Computed values

1. LaAg3O6 (P21/m): HSE06 theoretical energy band gap 2.4 eV
2. rhombohedral CsSmTe₂ (R3̄m): HSE06 (remark: 4f levels left out) theoretical energy band gap 1.9 eV
3. monoclinic Li₅GaO₄ (P2/m): HSE06 theoretical energy band gap 5.7 eV
4. cubic Fr₂LiLuCl₆ (Fm3̄m): HSE06 theoretical energy band gap 6.8 eV
5. hexagonal Sr₂Cu₃Al₆(101̄0) (P6̄2m), 20.1 Å thick film: r²SCAN theoretical energy band gap 0.0 eV
6. orthorhombic Sr₂Cu₃O₅ (Immm): HSE06 theoretical energy band gap 2.4 eV
7. triclinic Co₃Mn₃Nb₂O₁₆ (P1): HSE06 theoretical energy band gap 2.6 eV
8. tetragonal MoZn₈ (I4/mmm): HSE06 theoretical energy band gap 0.0 eV
9. monoclinic RbPHS₃ (C2/m): HSE06 theoretical energy band gap 3.4 eV
10. hexagonal Cu₆InSn(112̄0) (P6̄m2), 8.1 Å thick film: HSE06 theoretical energy band gap 0.0 eV
11. ZnY2Cu2 (P4/mbm): HSE03 theoretical energy band gap 0.0 eV
12. orthorhombic RbKMn₂Cl₆ (Cmmm): DD-r²SCANH theoretical energy band gap 5.4 eV
13. Co2NiAl3 (P4/mmm), on the lattice of Co2PtAl3: r²SCAN theoretical energy band gap 0.0 eV
14. trigonal HfSnTe₄ (P3̄m1), at a pressure of 8 GPa: HSE12 theoretical energy band gap 0.0 eV
15. monoclinic NiWSe₄ (P2/c), +1.5% [100] uniaxial strain: HSE06 theoretical energy band gap 0.0 eV
16. rhombohedral KBiSSe (R3m): SCAN+rVV10 theoretical energy band gap 1.5 eV